{"compound": "ZrFe2B4", "space_group": "Immm", "method": "DFT-PBEsol", "remark": "another spin order may be lower", "total spin moment [μB per formula unit]": 2.30}
{"compound": "orthorhombic BaHf2O5", "space_group": "Cmmm", "method": "DFT-PBE", "total spin moment [μB per formula unit]": 0.00}
{"compound": "orthorhombic lanthanum cuprate", "method": "r²SCAN+rVV10", "total spin moment [μB per formula unit]": 0.00}
{"compound": "Ti2AuBe2", "space_group": "P4/mbm", "method": "DFT-r2SCAN", "total spin moment [μB per formula unit]": 0.00}